rev-vdW-DF2 predicts that ScBN2 (Pmmn) has a volume of the conventional unit cell of 76.69 Å³ and a number of atoms in the cell of 8.
DFT-r2SCAN gives LaCoC$_{2}$ (Cc) a volume of the conventional unit cell of 216.0 Å³ and a number of atoms in the cell of 16.
PET-OMat-S (machine-learned potential) gives Rb$_{2}$CaMgBi$_{2}$ (P$\bar{4}$m2) a volume of the conventional unit cell of 242.2 Å³ and a number of atoms in the cell of 6.
MACE-MPA-0 (machine-learned potential) gives chalcopyrite AgAlSe2 (I-42d) a volume of the conventional unit cell of 406.3 Å³ and a number of formula units Z of 4.
DFT-r2SCAN predicts that YbF2 (Fm-3m) has a volume of the conventional unit cell of 170.6 Å³ and a number of formula units Z of 4.
DFT-PBEsol gives BaCaZr$_{2}$O$_{6}$ (Amm2) a volume of the conventional unit cell of 283.3 Å³ and a number of formula units Z of 2.
DFT-PBEsol gives Ta5Nb3Ru (Imm2) a volume of the conventional unit cell of 306.8 Å³ and a number of atoms in the cell of 18.
SevenNet-0 (machine-learned potential) gives GeHfO$_{3}$ (R3m) a volume of the conventional unit cell (hexagonal axes, 15 atoms) of 214.3 Å³.
HISS+SOC gives InGaAsSb (P4mm) a volume of the conventional unit cell of 102.5 Å³ and a number of formula units Z of 1.
DFT-PBEsol predicts that La$_{2}$IrIn$_{8}$ (P4/mmm) has a volume of the conventional unit cell of 267.4 Å³ and a number of formula units Z of 1.
rVV10 gives Ga$_{4}$TeSe$_{2}$S (Pm) a volume of the conventional unit cell (8 atoms) of 212.6 Å³.
MACE-MPA-0 (machine-learned potential) gives Zn$_{4}$Ge$_{2}$SnSiN$_{8}$ (P1) a volume of the conventional unit cell of 192.6 Å³ and a number of atoms in the cell of 16.